First-principles data

* FeCrSi2 in P21: SevenNet-l3i5 (machine-learned potential) cell volume V (8 atoms) 92.85 Å³